{"formula": "Cl2 I1 K1", "sg": "R-3m", "xc": "DFT-r2SCAN", "hole mass (harmonic mean over directions) [m_e]": 1.338}
{"formula": "Ir1 Li2 N1", "sg": "Immm", "xc": "DFT-r2SCAN", "formation energy [eV per atom]": -0.45}
{"formula": "Co1 Cu1 F7 K1", "sg": "Pc", "xc": "r2SCAN+U", "formation energy [eV per atom]": -2.18}
{"formula": "Mo3 Si4 U2", "sg": "P2_1/c", "xc": "DFT-r2SCAN", "formation energy [eV per atom]": -0.48}
{"formula": "Li2TlGe", "sg": "Fm-3m", "xc": "DFT-r2SCAN", "share of sunlight that a flat surface absorbs [%]": 15, "plasmonic quality −ε1/ε2 at 633 nm": 2.26, "reflectance at 633 nm [%]": 87, "transmittance of daylight through a film 10 nm thick [%]": 24, "contrast of the reflectance between polarisations at 633 nm [points]": 0, "ratio of the second-greatest to the greatest of the three principal plasma energies": 1}
{"formula": "C4 Mo1 Sc2 Ta1", "sg": "P2/m", "xc": "DFT-r2SCAN", "volume [Å³ per atom]": 11.4}
{"formula": "Ba1 Ga2 H2", "sg": "P-3m1", "xc": "MACE-MPA-0 (machine-learned potential)", "remark": "without LO-TO splitting", "highest zone-center phonon [cm⁻¹]": 1334}
{"formula": "Co1 H5 Na1 Rb1", "sg": "Pmmm", "xc": "DFT-r2SCAN", "formation energy [eV per atom]": -0.20}
{"formula": "B2 Ca1 Mg7", "sg": "P3m1", "xc": "DFT-PBEsol", "magnetic moment [μB per atom]": 0.00}
{"formula": "Bi2 Li4 Sr1", "sg": "R-3m", "xc": "r2SCAN+rVV10", "density [g/cm³]": 5.22, "energy above competing phases [meV/atom]": -4, "cohesive energy [eV/atom]": 2.72}
{"formula": "As1 Br1 Si1", "sg": "P2_1/m", "xc": "derived from perturbation theory for the dielectric response (r2SCAN)", "birefringence within the layers": 0.072}
{"formula": "Mo1 N2 Ti1", "sg": "Imm2", "xc": "DFT-PBE", "formation energy [eV per atom]": -1.05}